Crystal & Symmetry & Case & Functional & Remark & Result & observed \\
\hline
Sr$_{3}$Al$_{3}$Ge$_{2}$SbO$_{14}$ & P321 & Si replacing Al (SiAl), in the growth regime where the defect forms most readily & r²SCAN with HSE06 band edges & - & formation energy with the Fermi level at midgap -0.22 eV & - \\
Sc2RhAs2 & P63/mmc & - & r²SCAN & - & unscreened plasma energy of the conduction electrons 3.80 eV; smallest principal value of unscreened ħω_p 2.34 eV; lowest plasmon energy 17.07 eV; solar absorptance α$_{s}$ (opaque) 53 %; light transmittance τ$_{v}$ of a 10 nm layer 29 %; hyperbolic bandwidth 0.00 eV & - \\
SrNi$_{2}$P$_{2}$ & I4/mmm & biaxial ε$_{∥}$ = +2.4%, (110) plane & r²SCAN & - & strain perpendicular to the (110) plane -2.104 % & - \\
Ta$_{2}$Nb$_{5}$Al & I4/mmm & - & r²SCAN & - & unscreened plasma energy of the conduction electrons 4.64 eV; smallest principal value of unscreened ħω_p 3.93 eV; lowest plasmon energy 20.74 eV; −ε′/ε″ (633 nm) 0.67; solar absorptance α$_{s}$ (opaque) 33 %; light transmittance τ$_{v}$ of a 10 nm layer 25 % & - \\
amorphous B50N50 at 2.735 g/cm³ & - & - & r²SCAN+rVV10 & a learned potential made the glass; this method failed its lab check; its conductivities tend to be low & vibrational thermal conductivity at 100 K in the Allen–Feldman model 0.455 W m-1 K-1; vibrational thermal conductivity at 150 K in the Allen–Feldman model 0.843 W m-1 K-1; vibrational thermal conductivity at 200 K in the Allen–Feldman model 1.24 W m-1 K-1; vibrational thermal conductivity at 250 K in the Allen–Feldman model 1.61 W m-1 K-1; vibrational thermal conductivity at 400 K in the Allen–Feldman model 2.42 W m-1 K-1; vibrational thermal conductivity at 500 K in the Allen–Feldman model 2.75 W m-1 K-1 & - \\
LaTa$_{7}$O$_{19}$ & P$\bar{6}$c2 & La 3d5/2 core level & HSE & - & binding energy relative to the valence band maximum 827.09 eV & - \\
ZnWF$_{6}$ & R$\bar{3}$ & - & r²SCAN+U & - & hull distance 0.0 meV per atom; crystallographic density D$_{x}$ 5.71 g/cm3 & - \\
CdCu4S4Se & R3m & - & PET-MAD-S 1.6 (machine-learned potential) & - & elastic modulus C$_{44}$ 14.82 GPa; VRH Poisson's ratio 0.400; polycrystalline longitudinal sound velocity 4.498 km s⁻¹; aggregate shear-wave velocity V$_{S}$ 1.837 km s⁻¹; θ$_{D}$ from the mean sound velocity 231.8 K & - \\
HgIn$_{4}$P$_{4}$S & R3m & S on the P site (SP), Wyck. 3a, frac. coords. 0 0 0.05, most defect-favoring growth limit & r²SCAN+rVV10 with HSE06 band edges & - & formation energy with the Fermi level at midgap -0.08 eV & - \\
B3 BeTe(110)/trigonal CaMg$_{2}$As$_{2}$(10$\bar{1}$1) & - & - & r²SCAN+rVV10 with HSE06 band edges & - & valence band offset E$_{v}$(BeTe) − E$_{v}$(CaMg$_{2}$As$_{2}$) -1.13 eV; conduction band offset E$_{c}$(BeTe) − E$_{c}$(CaMg$_{2}$As$_{2}$) -0.593 eV & - \\
fcc Ar & Fm$\bar{3}$m & P = 1.5 GPa & HSE06+BSE & - & binding energy E$_{b}$ of the lowest-energy direct exciton 1.898 eV; photon energy of the first optically allowed exciton resonance 8.627 eV; index of refraction at 589 nm (excitons included) 1.490 & Ar (solid, Fm-3m): exciton binding energy 2.36 eV (depends on the exciton model applied); Ar (solid, Fm-3m) at ambient pressure: refractive index 1.29 (at 488 nm, 60 K) \\
ordered Mg$_{0.5}$Cd$_{0.5}$O & Cm & - & r²SCAN+SOC & - & Seebeck coefficient α (undoped, direction of maximum σ, T = 900 K) -438 μV/K; undoped Seebeck coefficient along the second-best conducting direction at 900 K -811 μV/K; intrinsic S at T = 900 K along the principal axis with the smallest σ -820 μV/K & - \\
YAgZrS$_{4}$ & Imma & - & r²SCAN+SOC & - & valence-band spin-splitting energy 0.00 meV; α (VB spin splitting) 0.00 eV Å; SOC-induced conduction-band spin splitting 0.00 meV; spin-splitting coefficient α$_{CB}$ 0.00 eV Å & - \\
Ba$_{2}$AsAt & R$\bar{3}$m & - & r²SCAN+rVV10 & - & hull distance 0.0 meV per atom; crystallographic density D$_{x}$ 5.47 g/cm3; SOC-corrected formation energy -1.602 eV atom⁻¹ & - \\
K$_{2}$NpMoO$_{6}$ & I4/mmm & - & r²SCAN+U & - & hull distance 168 meV per atom; crystallographic density D$_{x}$ 6.08 g/cm3 & - \\
KVCl$_{6}$ & C2/c & - & r²SCAN & - & modulus of rigidity 6 GPa; modulus of elasticity 17 GPa & - \\
InGeIrO$_{6}$ & P$\bar{3}$1c & - & r²SCAN & - & heat of formation -1.4 eV atom⁻¹ & - \\
Cu2HgSiSeS2Te & Cm & - & HSE & - & lowest ω$_{opt}$(Γ) (< 0 if imaginary) 22.76 1/cm & - \\
Cu2ZnAl & Pmm2 & - & r²SCAN & - & crystallographic density D$_{x}$ 7.09 g/cm3; energy relative to competing phases 81 meV per atom; cohesive energy of the solid 3.32 eV atom⁻¹; DOS at E$_{F}$ 0.27 per eV per atom & - \\
Cs$_{2}$Ru$_{2}$OF$_{10}$ & P2/c & - & r²SCAN & - & modulus of the ruthenium nuclear quadrupole coupling e²Qq/h 58.3 MHz; highest Ru NQR frequency 17.1 MHz; V$_{zz}$(O) 5.92 ×10²¹ V/m²; (V$_{xx}$ − V$_{yy}$)/V$_{zz}$ at the O site 0.06; modulus of the oxygen nuclear quadrupole coupling e²Qq/h 3.66 MHz; highest O NQR frequency 1.10 MHz & - \\
YNbCo2Sb2 & Pmn21 & - & r²SCAN & - & elastic constant C$_{44}$ 55.2 GPa; elastic constant C$_{55}$ 64.6 GPa; elastic constant C$_{66}$ 97.5 GPa & - \\
Cs$_{2}$PtC$_{6}$N$_{6}$ & P$\bar{3}$1m & - & GGA-PBEsol & - & elastic modulus C$_{33}$ 13.22 GPa; elastic modulus C$_{44}$ 6.88 GPa; VRH Poisson's ratio 0.369; polycrystalline longitudinal sound velocity 2.612 km s⁻¹; aggregate shear-wave velocity V$_{S}$ 1.189 km s⁻¹; θ$_{D}$ from the mean sound velocity 135.2 K & - \\
CaSnF4 & P4/mmm & - & r²SCAN & - & hole effective mass in the ab plane 6.2 m0; m$_{h}$* along c 1.6 m0 & - \\
PtTeSe4 & C2/m & - & GGA-PBEsol & doubtful: it includes the strain energy of another functional's geometry & heat of formation -0.1 eV atom⁻¹ & - \\
SrGaN & P4/nmm & - & r²SCAN & - & average Sr Bader charge 1.46 e; average Ga Bader charge 0.29 e; average N Bader charge -1.75 e & - \\
LiMgGaAlPbBi & Pm & - & r²SCAN & - & crystallographic density D$_{x}$ 6.21 g/cm3; energy relative to competing phases 43 meV per atom; cohesive energy of the solid 2.70 eV atom⁻¹; DOS at E$_{F}$ 0.22 per eV per atom & - \\
Sr0.5Pb0.5Zr0.75Hf0.25O3/BaTiO3 on BaTiO3(001) & - & - & a dielectric-dependent hybrid+SOC & - & valence band offset E$_{v}$(Sr$_{0.5}$Pb$_{0.5}$Zr$_{0.75}$Hf$_{0.25}$O$_{3}$) − E$_{v}$(BaTiO$_{3}$) 0.471 eV; theoretical bandgap of Sr$_{0.5}$Pb$_{0.5}$Zr$_{0.75}$Hf$_{0.25}$O$_{3}$ 3.957 eV; theoretical bandgap of BaTiO$_{3}$ 3.187 eV & - \\
Ca$_{4}$SnS$_{5}$ & I4 & holes & r²SCAN+SOC & - & absolute Seebeck coefficient S(T = 600 K) at doping level N = 1e+18 cm⁻³ 656 μV/K; absolute Seebeck coefficient S(T = 600 K) at doping level N = 1e+19 cm⁻³ 457 μV/K; absolute Seebeck coefficient S(T = 600 K) at doping level N = 1e+20 cm⁻³ 257 μV/K; absolute Seebeck coefficient S(T = 600 K) at doping level N = 1e+21 cm⁻³ 46 μV/K & - \\
C$_{32}$H$_{28}$Cl$_{2}$CuN$_{4}$ & P$\bar{1}$ & - & r²SCAN+rVV10 & - & volume magnetization μ$_{0M}$ 0.018 T & - \\
TaW$_{2}$Mo & Immm & - & DFT-LDA & - & heat of formation -0.1 eV atom⁻¹ & - \\
K$_{5}$GaSn$_{2}$ & P2$_{1}$/m & - & r²SCAN & - & V$_{zz}$(Ga) -15.6 ×10²¹ V/m²; (V$_{xx}$ − V$_{yy}$)/V$_{zz}$ at the Ga site 0.02; modulus of the gallium nuclear quadrupole coupling e²Qq/h 64.6 MHz; highest Ga NQR frequency 32.3 MHz & - \\
Cs2PbCl2Br2 & I4/mmm & - & HSE06+BSE & doubtful: the k-mesh, or the interpolation on it, may be too coarse & binding energy E$_{b}$ of the lowest-energy direct exciton 0.885 eV; photon energy of the first optically allowed exciton resonance 2.401 eV & - \\